Calculated properties

* Ba3Cu2Zn2As4 (space group P-3m1): r2SCAN+rVV10 interband ε2 (3 eV) 9.4, interband ε2 (5 eV) 9.2
* MnCoNiZn (space group F-43m): r2SCAN meta-GGA interband ε2 (0.5 eV) 45, interband ε2 (0.75 eV) 22, interband ε2 (1 eV) 15, interband ε2 (1.25 eV) 17, interband ε2 (1.5 eV) 22, interband ε2 (2 eV) 25